First-principles data

Ba3CrN3 (P6_3/m) | r²SCAN+rVV10 | cohesion energy 4.54 eV/atom
ZrTi2 (P6/mmm) | r²SCAN | cohesion energy 4.98 eV/atom